{"compound": "zinc-blende gallium monophosphide", "space_group": "F4̄3m", "method": "revPBE", "cell volume [Å³]": 173.4, "number of atoms in the cell": 8}
{"compound": "NiFeCrO4", "space_group": "Imma", "method": "r2SCAN+U", "unit cell volume [Å³]": 287.0, "number of formula units Z": 4}
{"compound": "Cu₆BaP₂", "space_group": "P4/mmm", "method": "r2SCAN", "volume of the unit cell [Å³]": 144.3, "number of formula units Z": 1}
{"compound": "CrSiP₂N₆", "space_group": "Cm", "method": "r2SCAN", "unit-cell volume (Z = 2) [Å³]": 177.2}
{"compound": "GeBi₂Sb₂S₇", "space_group": "P3̄m1", "method": "rev-vdW-DF2", "cell volume (12 atoms) [Å³]": 292.1}
{"compound": "CrPdCl₆", "space_group": "C2/m", "method": "r2SCAN+U+rVV10", "conventional cell volume (Z = 4) [Å³]": 725.1, "volume per atom [Å³]": 22.66}
{"compound": "Bi₃CuPd₃Mg₂", "space_group": "P3m1", "method": "r2SCAN+rVV10", "unit cell volume [Å³]": 193.0, "number of formula units Z": 1}
{"compound": "Zn₂SrSb₂", "space_group": "P3̄m1", "method": "PET-OMat-S (machine-learned potential)", "conventional cell volume (Z = 1) [Å³]": 139.8, "volume per atom [Å³]": 27.95}